Computed values

compound & symmetry & method & result \\
\hline
Ni3Co3PdFe2 & P31m, #157 & PBEsol & volume of the conventional unit cell 100.3 Å³; number of atoms in the cell 9 \\
MgGa2Se3Te & P1 & r²SCAN & volume of the conventional unit cell 191.6 Å³; number of atoms in the cell 7 \\
CaTiO2S & P4/mmm & PET-MAD-S 1.6+D3(BJ) (machine-learned potential) & volume of the conventional unit cell (Z = 1) 72.31 Å³; volume per atom 14.46 Å³ \\
TiMo3Se3Te5 & P3m1 & rev-vdW-DF2 & volume of the conventional unit cell 285.0 Å³; number of formula units Z 1; volume per atom 23.75 Å³ \\